Simulation summary

Crystal, Symmetry, System, Functional, Result
Y3PdCu2, P4/mmm, -, PET-OMat-S (machine-learned potential), single-crystal elastic constant C44 32.89 GPa; Poisson's ratio (Voigt–Reuss–Hill average) 0.330; aggregate compressional wave velocity V_P 4.120 km s⁻¹; transverse sound velocity v_t of the polycrystalline aggregate 2.075 km s⁻¹; elastic Debye temperature θ_D 250.3 K
CdV2O6, C2/m, -, r2SCAN, "Cd rms displacement from equilibrium along a, ⟨u_a²⟩^(1/2), at 298 K 0.109 Å; √⟨u_b²⟩ of Cd at 298 K 0.084 Å; rms vibrational amplitude of cadmium in the c direction at 298 K 0.094 Å; V rms displacement from equilibrium along a, ⟨u_a²⟩^(1/2), at 298 K 0.100 Å; √⟨u_b²⟩ of V at 298 K 0.069 Å; rms vibrational amplitude of vanadium in the c direction at 298 K 0.075 Å"
TlCeSiS4, P-1, -, r²SCAN+rVV10, maximum spin moment within an atomic sphere 0.99 Bohr magnetons
Ti6Co5Rh, Immm, -, r2SCAN, ρλ along the worst axis 14.5 ×10⁻¹⁶ Ω m²; transport spin polarization 30 %
Sc2Te5O13, P-1, at 600 K, r²SCAN+rVV10, cubic-to-harmonic force ratio in percent at classical thermal displacements 21; percent of heat-carrying phonon scattering due to four-phonon processes 14; percentage contribution of tunneling to thermal conductivity 44
Y3AuAl3, C2/m, -, r2SCAN, bulk modulus B_0 77 GPa
junction between AlSb0.625As0.375 and Al0.75Ga0.25As0.1875Sb0.8125 grown on GaSb(001), -, -, HSE06 + SOC, CBO (second layer relative to the first layer) 0.173 eV; VBO (first layer relative to the second layer) -0.150 eV; computed band gap E_g of the first layer 1.326 eV; computed band gap E_g of the second layer 1.349 eV
Ho5Ni2In4, Pbam, -, r2SCAN, Ho–Ni nearest-neighbor distance 2.71 Å; Ni–In nearest-neighbor distance 2.82 Å; Ho–In nearest-neighbor distance 3.13 Å